vdW-DF-cx run on Nb, at 6 GPa finished: calculated E_gap = 0.00 eV; vs experiment: Nb (Im-3m) at ambient pressure: band gap 0 eV (a metal, no gap)